Computed values

Crystal & Space group & Method & Result \\
\hline
InGa2Sb3 & Imm2 & PET-MAD-S 1.6 (machine-learned potential) & unit cell volume (Z = 2) 370.1 Å³ \\
Co4Pt4Ni5Rh & Pm & PBEsol & unit cell volume (Z = 1) 171.8 Å³ \\
NaGaSe2 & I4/mcm & r2SCAN & unit cell volume 370.8 Å³; number of atoms in the cell 16; volume per atom 23.18 Å³ \\
Na3Mg2Zr8Cd3N4 & P-6m2 & r2SCAN & unit cell volume (Z = 1) 400.0 Å³; volume per atom 20.00 Å³ \\
BaMnCoP2 & P4/nmm & r2SCAN & unit cell volume 194.7 Å³; number of formula units Z 2; volume per atom 19.47 Å³ \\
Sc2In2AlN5 & C2/m & PET-OMat-S (machine-learned potential) & unit cell volume 231.2 Å³; number of formula units Z 2; volume per atom 11.56 Å³ \\
GdGa3O6 & R3 & LDA & unit cell volume (hexagonal axes) 313.4 Å³; number of formula units Z 3 \\
Sr2RuSnO6 & P4/mmm & PBE & unit cell volume (Z = 1) 131.9 Å³; volume per atom 13.19 Å³ \\
CaBi2Pb & P4/mmm & PBEsol & unit cell volume 118.1 Å³; number of formula units Z 1 \\
alpha-B & R-3m & BEEF-vdW & unit cell volume (hexagonal axes, 36 atoms) 260.8 Å³ \\
TaVCo & P4/nbm & HSE12 & unit cell volume 330.0 Å³; number of atoms in the cell 24 \\
SnGe7 & P3m1 & PBEsol & unit cell volume 194.6 Å³; number of formula units Z 1 \\
Cd2Pb2PSb3 & C2 & HSE06 & unit cell volume 541.0 Å³; number of formula units Z 2 \\
C2H6BiN9OS & P-1 & r2SCAN+rVV10 & unit cell volume (Z = 2) 452.8 Å³; volume per atom 11.32 Å³ \\
Al3Nb3N8 & Pm & PBEsol & unit cell volume 185.5 Å³; number of atoms in the cell 14 \\
K2AgSb & Cmcm & PBE & unit cell volume 565.1 Å³; number of atoms in the cell 16 \\
BaTiP2 & R-3m & PBEsol & unit cell volume (hexagonal axes, Z = 3) 260.6 Å³ \\
IrCo2 & P3m1 & PBE & unit cell volume 74.39 Å³; number of formula units Z 2 \\
CsCuInCl6 & C2 & r2SCAN+U+rVV10 & unit cell volume (18 atoms) 552.6 Å³ \\
Ge4Se3Te & Cmmm & HSE06 & unit cell volume 371.1 Å³; number of formula units Z 2 \\
NiCuTe & P4/nmm & PBEsol & unit cell volume (6 atoms) 92.97 Å³; volume per atom 15.49 Å³ \\
Co3NiSi4 & R3 & PBE & unit cell volume (hexagonal axes, 24 atoms) 263.9 Å³ \\
MnIr4CuGa2 & P4/mmm & r2SCAN & unit cell volume (8 atoms) 108.3 Å³ \\
hexagonal MoTe2 & - & r2SCAN+rVV10 & unit cell volume 154.1 Å³; number of atoms in the cell 6; volume per atom 25.68 Å³ \\